Computed values

Compound & Space group & System & Theory & Remark & Result \\
\hline
ZnCr2(SeO3)4 & Pc & - & r²SCAN+U & - & other spins edge below the valence band top 0.73 eV; other spins edge above the conduction band bottom 0.79 eV \\
Ca2RhPd3Sn4 & P-4m2 & - & DFT (r2SCAN) & - & mean Bader basin volume (Ca) 14.9 Å³; mean Bader basin volume (Rh) 23.0 Å³; mean Bader basin volume (Pd) 24.1 Å³; mean Bader basin volume (Sn) 23.4 Å³ \\
LaAs2 (lanthanum arsenide) & Cc & substitutional Si on the As site, Wyck. 4a, frac. coords. 0.32 0.37 0.97, most defect-favoring growth limit & r²SCAN with HSE06 band edges & - & formation energy with Fermi level in mid gap 1.39 eV \\
intermetallic Ca4IrPd & C2/c & - & DFT (r2SCAN) & elastically unstable & elastic constant (C11) 75.1 GPa; elastic constant (C12) 16.4 GPa; elastic constant (C13) 22.2 GPa; elastic constant (C22) 65.0 GPa; elastic constant (C23) 24.2 GPa; elastic constant (C33) 77.4 GPa \\
HgCd7Te8 (mercury cadmium telluride) & F-43m & - & r²SCAN and r²SCAN+rVV10 & signs depend on the cell's orientation & ions' part of the Pockels coefficient (r41) 1.24 pm/V \\
Sr2IrPtN2 & Pmmm & - & optB86b-vdW & - & density of states within about 0.4 eV of the Fermi level 0.306 states/eV per atom \\
Ta2VCN2 & Cm & lattice parameters set to Ta2NbCN2 values & SG4 & - & density of states within about 0.2 eV of the Fermi level 0.593 states/eV per atom \\
Co3SnB (cobalt tin boride) & Pm-3m & - & DFT (r2SCAN) & - & site moments (Co) 1.01 μB; site moments (B) -0.07 μB \\
CdGe2 & R-3m & on the lattice of MgGe2 & DFT-PBEsol & - & density of states within about 0.2 eV of the Fermi level 0.318 states/eV per atom; mean Fermi velocity 10.04 10⁵ m/s; shear modulus (Hill average) 21.52 GPa; Young's modulus (Hill average) 58.96 GPa; elastic constant C11 105.3 GPa; elastic constant C12 49.85 GPa \\
intermetallic HfPt4Cu3 & I4/mmm & - & DFT (r2SCAN) & - & wavelength (dip in reflectance) 670 nm; reflectance (dip in reflectance) 52 % \\
CrGe2F6 & C2/c & - & hybrid DFT (HSE06) & - & computed least direct gap 4.28 eV \\
CaNiVO(PO4)2 & Pnma & - & r²SCAN+U & - & bulk over shear modulus 1.86; longitudinal sound speed 6.74 km/s; transverse sound speed 3.77 km/s; mean sound speed 4.20 km/s; Debye temperature 548 K; minimum lattice thermal conductivity 1.5 W/(m K) \\